DFT results

- TeCl (C2/m): rVV10 volume 30.0 Å³ per atom
- MgSc₃O (Pm3̄m, No. 221): MACE-MPA-0 (machine-learned potential) lowest zone-centre optic mode frequency (negative when imaginary) 173.8 cm^-1
- PdPtAl (Pnma, No. 62): r2SCAN (remark: metallic, and in good metals electrons carry most of the heat) Pugh's ductility index (B/G) 3.12, longitudinal elastic wave velocity (vl) 4.78 km s⁻¹, transverse sound velocity 2.26 km s⁻¹, vm 2.55 km s⁻¹, Debye characteristic temperature 311 K, lower limit of lattice thermal conductivity 0.87 W/(m·K)
- Al₂BP₂As (P3m1, No. 156): LDA (remark: doubtful) average ε∞ 9.676, directionally averaged long-wavelength refractive index 3.111
- InSiTe (R3̄m, No. 166), self-trapped hole (STH): r2SCAN+rVV10 (remark: no self-trapped carrier was found) trapping energy E_trap 0.00 eV
- Zr₂Ru (Cmcm, No. 63): r2SCAN shortest Zr–Ru bond length 2.77 Å
- Nb₅Se₄ (I4/m, No. 87): r2SCAN volume 18.9 Å³ per atom
- YCu3As2 (P-3m1): r2SCAN calculated density 7.332 g/cm3, mean nearest-neighbour (NN) spacing 2.549 Å, cell parameter a 4.089 Å, c lattice constant 6.717 Å, average distance d_avg from As to the 3 nearest atoms 2.459 Å
- LaNiPd (P6̄m2, No. 187): r2SCAN ratio of absorption cross-section to particle volume for a small sphere suspended in water at wavelengths of 400 to 700 nm 13 μm²/μm³, ratio of absorption cross-section to particle volume for a small sphere suspended in water at wavelengths of 700 to 1350 nm 4.4 μm²/μm³
- CsMgH₂F (P4/mmm, No. 123): PBEsol lowest zone-centre optic mode frequency (negative when imaginary) 159.8 cm^-1, average ε∞ 3.559, directionally averaged long-wavelength refractive index 1.887, Δn (ne − no) -0.079
- Ag₅InF₈ (C2/m, No. 12): r2SCAN shear modulus of elasticity 7.2 GPa, modulus of elasticity 20.6 GPa, Poisson's ratio 0.43, calculated density 6.11 g/cm3, bulk modulus (K) 41.1 GPa, universal anisotropic index 3.5
- Ni₃B₇O₁₃Cl (F4̄3c, No. 219): r2SCAN+U magnetic moment per atom 0.00 μB/atom
- SnNb₂O₆ (C2/c, No. 15): r2SCAN linear thermal expansion coefficient αa at 300 K 6.9 ppm/K, thermal expansion coefficient along the b axis at 300 K 1.1 ppm/K, coefficient of thermal expansion (CTE) in the c direction at 300 K 8.9 ppm/K
- Ca₃CoRhO₆ (P1̄, No. 2): r2SCAN+U conduction-band effective mass 21.00 mₑ
- amorphous Ga30Se70: r2SCAN+rVV10 (remark: a learned potential made the glass) harmonic phonon specific heat at 100 K 0.224 J g⁻¹ K⁻¹, harmonic phonon specific heat at 150 K 0.269 J g⁻¹ K⁻¹, harmonic phonon specific heat at 200 K 0.292 J g⁻¹ K⁻¹, harmonic phonon specific heat at 250 K 0.303 J g⁻¹ K⁻¹, harmonic phonon specific heat at 300 K 0.310 J g⁻¹ K⁻¹, harmonic phonon specific heat at 400 K 0.317 J g⁻¹ K⁻¹
- AcTiO₃Cl (C2/m, No. 12): r2SCAN b-axis electron effective mass 5.8 mₑ, electron effective mass along [100] 14 mₑ
- CGe₂Si₅ (P3m1, No. 156), sheared by +0.75% between the [112̄0] and [11̄00] axes: r2SCAN (remark: without LO-TO splitting) top zone-centre optical mode 636 cm^-1
- Sr₂SnS₄ (Ama2, No. 40), vacant tin site (Va_Sn): r2SCAN+rVV10 with HSE06 band edges (remark: further charges may be stable) unpaired electron count at charge +3 1, unpaired electron count at charge +2 0.00, unpaired electron count at charge 0 0.00, unpaired electron count at charge -2 0.00, unpaired electron count at charge -3 1, unpaired electron count at charge -4 0.00
- CdInAlTe₄ (I4̄, No. 82): PET-MAD-S 1.6 (machine-learned potential) B0 26 GPa
- MgNi₂Sn (P6₃/mmc, No. 194): r2SCAN wavelength of the dip in reflectivity 650 nm, reflectance at the dip minimum 35 %
- MgW₄O₁₂ (P1, No. 1): r2SCAN+U shortest W–O bond length 1.78 Å, shortest Mg–O bond length 2.12 Å
- Ag₂ZnScF₇ (Imm2, No. 44), valence-band holes: HSE06 with spin–orbit coupling (remark: The holes are so heavy that they may hop rather than move in bands, which the calculation assumes) S (600 K, doping 1e+18 cm⁻³) 813 uV/K, S (600 K, doping 1e+19 cm⁻³) 615 uV/K, S (600 K, doping 1e+20 cm⁻³) 416 uV/K, S (600 K, doping 1e+21 cm⁻³) 214 uV/K
- La₈Zn₂Sn (C2/m, No. 12): r2SCAN average Bader volume per La atom 30.3 Å³, average Bader volume per Zn atom 30.7 Å³, average Bader volume per Sn atom 42.9 Å³
- MgCo5Ga4 (P4/mmm): r2SCAN logarithmic derivative of the magnetic moment with respect to volume 4.03, bulk modulus (K) 129 GPa
- SrHfRh (P4/nmm, No. 129): r2SCAN optical dielectric constant (real part, 633 nm) 1.4, absorptive part ε2 of the complex permittivity for 633 nm light 17
- Zr2CI2 (P-3m1): r2SCAN+rVV10 DOS at EF with SOC 0.15 per eV per atom
- Sr₂CaPd₄In₃ (P4̄m2, No. 115): r2SCAN Im ε_inter at ħω = 0.5 eV 74, Im ε_inter at ħω = 0.75 eV 40, Im ε_inter at ħω = 1 eV 30, Im ε_inter at ħω = 1.25 eV 21, Im ε_inter at ħω = 1.5 eV 14, Im ε_inter at ħω = 2 eV 9.2
- B2 ZrPd (Pm-3m), (111) surface, ending in Pd over Zr and, on the other side, ending in Zr over Pd: r2SCAN average surface energy of the two slab faces 1.60 J m⁻², average tensile surface stress (τ11 + τ22)/2 2.1 N/m
- ThCu₂P₂ (P3̄m1, No. 164): r2SCAN formation energy per atom -0.88 eV/atom
- CoBr₂ (P3̄m1, No. 164): r2SCAN+U+rVV10 single-axis rms displacement u_rms (Co, 298 K) 0.123 Å, single-axis rms displacement u_rms (Br, 298 K) 0.118 Å
- amorphous Si62Al20La18 oxide: r2SCAN+rVV10 (remark: a learned potential made the glass) mass density (ρ) 3.354 g/cm3, modulus of elasticity 78.760 GPa, average cation coordination 4.664, mean nearest-neighbour bond distance 1.922 Å, ΔEf -3.160 eV/atom
- CaMgAu₂Sn (I4̄m2, No. 119): SevenNet-0 (machine-learned potential) B0 64 GPa